Calculated properties

amorphous Hf62Ti38 oxide; DFT (r2SCAN) (remark: a learned potential made the glass); low-frequency dielectric constant 21.2
glassy Al0.5Si0.5OxNy (N/(N+O) = 0.09); DFT (r2SCAN) (remark: a learned potential made the glass); low-frequency dielectric constant 6.626
glassy Al0.65Sr0.35O1.325; DFT (r2SCAN) (remark: a learned potential made the glass); low-frequency dielectric constant 9.93
glassy Ge18S31Sb29Te22; DFT (r2SCAN) (remark: a learned potential made the glass); low-frequency dielectric constant 26.304
glassy Si0.63B0.21Mg0.16OxNy (N/(N+O) = 0.22); DFT (r2SCAN) (remark: a learned potential made the glass); low-frequency dielectric constant 5.766
glassy As20Ge25In14Se41; DFT (r2SCAN) (remark: a learned potential made the glass); low-frequency dielectric constant 20.472
amorphous Sn62In24Ga8Si6 oxide; DFT (r2SCAN) (remark: a learned potential made the glass); low-frequency dielectric constant 12.712
melt-quenched amorphous silicon barium boron oxide (Ba/(Si+Ba+B) = 0.23, B/(Si+Ba+B) = 0.05); DFT (r2SCAN) (remark: a learned potential made the glass); low-frequency dielectric constant 6.846
glassy In0.6Sn0.14W0.14Ga0.12O1.78; DFT (r2SCAN) (remark: a learned potential made the glass); low-frequency dielectric constant 15.326
glassy Si0.75Al0.25OxNy (N/(N+O) = 0.13); DFT (r2SCAN) (remark: a learned potential made the glass); low-frequency dielectric constant 5.041
amorphous Si91Al9 oxide; DFT (r2SCAN) (remark: a learned potential made the glass); low-frequency dielectric constant 3.97
glassy Ge6In20Sb21Se53; DFT (r2SCAN) (remark: a learned potential made the glass); low-frequency dielectric constant 25.552
glassy Zn0.71Ga0.29O1.145; DFT (r2SCAN) (remark: a learned potential made the glass); low-frequency dielectric constant 12.241
amorphous As38Ge31Se31; DFT (r2SCAN) (remark: a learned potential made the glass); low-frequency dielectric constant 15.608
glassy Sn0.65Hf0.28Zn0.07O1.93; DFT (r2SCAN) (remark: a learned potential made the glass); low-frequency dielectric constant 15.929
glassy Sn0.5Ge0.3Zn0.2O1.8; DFT (r2SCAN) (remark: a learned potential made the glass); low-frequency dielectric constant 12.8